Computed values

Calculations on Ni2Pd3 (C2/c) with r2SCAN meta-GGA yield a Ni 3d contribution to N(E_F) in states per eV per Ni atom of 1.12 and a Pd 4d contribution to N(E_F) in states per eV per Pd atom of 0.58.

Calculations on orthorhombic NdMgNi4H4 (Pmn21) with r2SCAN meta-GGA yield a Nd 5d contribution to N(E_F) in states per eV per Nd atom of 0.20, a Ni 3d contribution to N(E_F) in states per eV per Ni atom of 0.32 and a H 1s contribution to N(E_F) in states per eV per H atom of 0.036.

With r2SCAN meta-GGA, we obtain for hexagonal SrIr6SiAs3 (P-6m2) a Sr 4d contribution to N(E_F) in states per eV per Sr atom of 0.12, an Ir 5d contribution to N(E_F) in states per eV per Ir atom of 0.53, a Si 3p contribution to N(E_F) in states per eV per Si atom of 0.10, an As 4s contribution to N(E_F) in states per eV per As atom of 0.030 and an As 4p contribution to N(E_F) in states per eV per As atom of 0.18.

Calculations on LaPt4Ga (Cmmm) with r2SCAN meta-GGA yield a La 5d contribution to N(E_F) in states per eV per La atom of 0.24, a La 4f contribution to N(E_F) in states per eV per La atom of 0.032, a Pt 5d contribution to N(E_F) in states per eV per Pt atom of 0.20, a Ga 4s contribution to N(E_F) in states per eV per Ga atom of 0.038 and a Ga 4p contribution to N(E_F) in states per eV per Ga atom of 0.21.

With r2SCAN meta-GGA, we obtain for CaPd5Ge2 (Immm) a Ca 3d contribution to N(E_F) in states per eV per Ca atom of 0.29, a Pd 4d contribution to N(E_F) in states per eV per Pd atom of 0.27, a Ge 4s contribution to N(E_F) in states per eV per Ge atom of 0.044 and a Ge 4p contribution to N(E_F) in states per eV per Ge atom of 0.50.

With r2SCAN meta-GGA, we obtain for orthorhombic Mg8Au2Ga (Immm) an Au 5d contribution to N(E_F) in states per eV per Au atom of 0.027, a Ga 4s contribution to N(E_F) in states per eV per Ga atom of 0.045 and a Ga 4p contribution to N(E_F) in states per eV per Ga atom of 0.56.

With r2SCAN meta-GGA, we obtain for rhombohedral Sc4Pt3Ge (R-3m) a Sc 3d contribution to N(E_F) in states per eV per Sc atom of 0.65, a Pt 5d contribution to N(E_F) in states per eV per Pt atom of 0.24, a Ge 4s contribution to N(E_F) in states per eV per Ge atom of 0.034 and a Ge 4p contribution to N(E_F) in states per eV per Ge atom of 0.27.

Calculations on La3Cu2Zn7 (R-3m) with r2SCAN meta-GGA yield a La 5d contribution to N(E_F) in states per eV per La atom of 1.17, a La 4f contribution to N(E_F) in states per eV per La atom of 0.14, a Cu 3d contribution to N(E_F) in states per eV per Cu atom of 0.091 and a Zn 3d contribution to N(E_F) in states per eV per Zn atom of 0.013.

With r2SCAN+rVV10, we obtain for monoclinic Zr4PTe4 (C2/m) a Zr 4d contribution to N(E_F) in states per eV per Zr atom of 0.55, a P 3p contribution to N(E_F) in states per eV per P atom of 0.024, a Te 5s contribution to N(E_F) in states per eV per Te atom of 0.004 and a Te 5p contribution to N(E_F) in states per eV per Te atom of 0.077.

Calculations on Ti2NbRu3 (P4/mmm) with r2SCAN meta-GGA yield a Ti 3d contribution to N(E_F) in states per eV per Ti atom of 0.32, a Nb 4d contribution to N(E_F) in states per eV per Nb atom of 1.05 and a Ru 4d contribution to N(E_F) in states per eV per Ru atom of 0.29.

Calculations on monoclinic Ba3Au4Si4 (C2/m) with r2SCAN meta-GGA yield a Ba 5d contribution to N(E_F) in states per eV per Ba atom of 0.55, an Au 5d contribution to N(E_F) in states per eV per Au atom of 0.13 and a Si 3p contribution to N(E_F) in states per eV per Si atom of 0.65.

With r2SCAN meta-GGA, we obtain for rhombohedral Y2Ru3Al (R-3m) an Y 4d contribution to N(E_F) in states per eV per Y atom of 0.44, a Ru 4d contribution to N(E_F) in states per eV per Ru atom of 0.63 and an Al 3p contribution to N(E_F) in states per eV per Al atom of 0.27.

With r2SCAN meta-GGA, we obtain for Sc5SeS4 (Immm) a Sc 3d contribution to N(E_F) in states per eV per Sc atom of 0.92, a Se 4p contribution to N(E_F) in states per eV per Se atom of 0.070 and a S 3p contribution to N(E_F) in states per eV per S atom of 0.066.

With r2SCAN meta-GGA, we obtain for tetragonal Ca2Pd5Bi (I4mm) a Ca 3d contribution to N(E_F) in states per eV per Ca atom of 0.25, a Pd 4d contribution to N(E_F) in states per eV per Pd atom of 0.31, a Bi 6s contribution to N(E_F) in states per eV per Bi atom of 0.25 and a Bi 6p contribution to N(E_F) in states per eV per Bi atom of 0.62.

With r2SCAN meta-GGA, we obtain for tetragonal MgZrZn2 (P4/mmm) a Zr 4d contribution to N(E_F) in states per eV per Zr atom of 1.04 and a Zn 3d contribution to N(E_F) in states per eV per Zn atom of 0.012.

With r2SCAN meta-GGA, we obtain for tetragonal Ba2Au4In3Sn (P-4m2) a Ba 5d contribution to N(E_F) in states per eV per Ba atom of 0.71, an Au 5d contribution to N(E_F) in states per eV per Au atom of 0.10, an In 5s contribution to N(E_F) in states per eV per In atom of 0.078, an In 5p contribution to N(E_F) in states per eV per In atom of 0.80, a Sn 5s contribution to N(E_F) in states per eV per Sn atom of 0.058 and a Sn 5p contribution to N(E_F) in states per eV per Sn atom of 0.44.